Simulation summary

crystal	symmetry	functional	remark	result
tetragonal LaNiAuGe$_2$	P4/nmm	DFT-r2SCAN	-	11 component of the elastic stiffness tensor in Voigt notation 189 GPa; 12 component of the elastic stiffness tensor in Voigt notation 60.2 GPa; 13 component of the elastic stiffness tensor in Voigt notation 88.1 GPa; 33 component of the elastic stiffness tensor in Voigt notation 182 GPa; 44 component of the elastic stiffness tensor in Voigt notation 68.0 GPa; 66 component of the elastic stiffness tensor in Voigt notation 40.5 GPa
orthorhombic WNi$_2$	Immm	DFT-r2SCAN	-	11 component of the elastic stiffness tensor in Voigt notation 456 GPa; 12 component of the elastic stiffness tensor in Voigt notation 243 GPa; 13 component of the elastic stiffness tensor in Voigt notation 129 GPa; 22 component of the elastic stiffness tensor in Voigt notation 350 GPa; 23 component of the elastic stiffness tensor in Voigt notation 224 GPa; 33 component of the elastic stiffness tensor in Voigt notation 494 GPa
orthorhombic Ba$_2$TaO$_5$	Pnma	DFT-r2SCAN	-	44 component of the elastic stiffness tensor in Voigt notation 44.8 GPa; 55 component of the elastic stiffness tensor in Voigt notation 36.2 GPa; 66 component of the elastic stiffness tensor in Voigt notation 36.8 GPa
K3Ti2Br9	P21	r2SCAN+U+rVV10	elastically unstable	11 component of the elastic stiffness tensor in Voigt notation 25.6 GPa; 12 component of the elastic stiffness tensor in Voigt notation 8.2 GPa; 13 component of the elastic stiffness tensor in Voigt notation 14.5 GPa; 22 component of the elastic stiffness tensor in Voigt notation 25.2 GPa; 23 component of the elastic stiffness tensor in Voigt notation 7.7 GPa; 33 component of the elastic stiffness tensor in Voigt notation 25.1 GPa
orthorhombic Y$_4$RhSe$_3$	Cmmm	DFT-r2SCAN	-	11 component of the elastic stiffness tensor in Voigt notation 109 GPa; 12 component of the elastic stiffness tensor in Voigt notation 45.9 GPa; 13 component of the elastic stiffness tensor in Voigt notation 61.8 GPa; 22 component of the elastic stiffness tensor in Voigt notation 123 GPa; 23 component of the elastic stiffness tensor in Voigt notation 35.9 GPa; 33 component of the elastic stiffness tensor in Voigt notation 126 GPa
monoclinic Ba$_3$Mg$_2$As$_4$	C2/m	r2SCAN+rVV10	-	44 component of the elastic stiffness tensor in Voigt notation 31.3 GPa; 55 component of the elastic stiffness tensor in Voigt notation 29.5 GPa; 66 component of the elastic stiffness tensor in Voigt notation 26.3 GPa; 15 component of the elastic stiffness tensor in Voigt notation 2.7 GPa; 25 component of the elastic stiffness tensor in Voigt notation -4.2 GPa; 35 component of the elastic stiffness tensor in Voigt notation 4.2 GPa
Mg3FeO6	R-3	r2SCAN+U	-	15 component of the elastic stiffness tensor in Voigt notation -0.5 GPa
orthorhombic Sc$_8$Ru$_2$Zn	Imm2	DFT-r2SCAN	-	44 component of the elastic stiffness tensor in Voigt notation 13.0 GPa; 55 component of the elastic stiffness tensor in Voigt notation 31.8 GPa; 66 component of the elastic stiffness tensor in Voigt notation 41.3 GPa
monoclinic ThSe$_2$Cl$_2$	C2/m	r2SCAN+rVV10	-	46 component of the elastic stiffness tensor in Voigt notation -0.6 GPa
triclinic MgMo$_3$S$_4$	P$\bar{1}$	DFT-r2SCAN	-	44 component of the elastic stiffness tensor in Voigt notation 38.5 GPa; 55 component of the elastic stiffness tensor in Voigt notation 58.9 GPa; 66 component of the elastic stiffness tensor in Voigt notation 35.8 GPa; 14 component of the elastic stiffness tensor in Voigt notation -3.0 GPa; 15 component of the elastic stiffness tensor in Voigt notation 11.1 GPa; 16 component of the elastic stiffness tensor in Voigt notation 6.3 GPa
NdEr3S6	P21/m	DFT-r2SCAN	-	11 component of the elastic stiffness tensor in Voigt notation 133 GPa; 12 component of the elastic stiffness tensor in Voigt notation 39.4 GPa; 13 component of the elastic stiffness tensor in Voigt notation 58.4 GPa; 22 component of the elastic stiffness tensor in Voigt notation 141 GPa; 23 component of the elastic stiffness tensor in Voigt notation 53.7 GPa; 33 component of the elastic stiffness tensor in Voigt notation 145 GPa
Pb2CoWO6 (lead cobalt tungstate)	C2/m, monoclinic	r2SCAN+U	-	46 component of the elastic stiffness tensor in Voigt notation 2.3 GPa